Formula	Space group	System	Method	Remark	Result
K<sub>2</sub>Ag<sub>4</sub>S<sub>3</sub>	C2/m	hydrogen interstitial (H<sub>i</sub>)	HSE	further charges may be stable	transition level above valence band (+1/-1) 0.85 eV; transition level below conduction band (+1/-1) 0.03 eV
Fe<sub>38</sub>O<sub>39</sub>	P-1	-	r2SCAN+U	-	volume 10 Å³/atom
sinnerite (Cu<sub>6</sub>As<sub>4</sub>S<sub>9</sub>)	-	nitrogen dopant on a sulfur site (NS), Wyckoff site 1a, (x, y, z) = (0.25, 0.49, 1.01), atomic chemical potentials minimizing the defect formation energy	r2SCAN with HSE06 band edges	-	formation energy with Fermi level at valence band top (charge 0) 2.42 eV; formation energy with Fermi level at valence band top (charge -1) 2.45 eV
CoNi<sub>2</sub>Rh	Pmm2	-	r²SCAN	-	volume 12 Å³/atom
CaGeS<sub>2</sub>O<sub>8</sub>	R-3m	-	HSE	-	theoretical band gap 5.1 eV
NbS2	P-6m2	sheet, 2 layers	LDA	-	density of states within about 0.2 eV of the Fermi level 0.817 states/eV per atom
La<sub>4</sub>Au<sub>5</sub>Ge<sub>2</sub>	P2/m	-	r²SCAN	-	unscreened plasma energy of free electrons 3.00 eV; least unscreened plasma energy over polarisations 1.96 eV; lowest plasmon 12.35 eV; plasmonic quality −ε1/ε2 at 633 nm 0.18; sunlight absorbed by an opaque piece 45 %; daylight through a 10 nm film 30 %
Sr2HfSbO6	P21/c	-	BLYP	doubtful: it includes the strain energy of another functional's geometry	energy of formation -2.7 eV/atom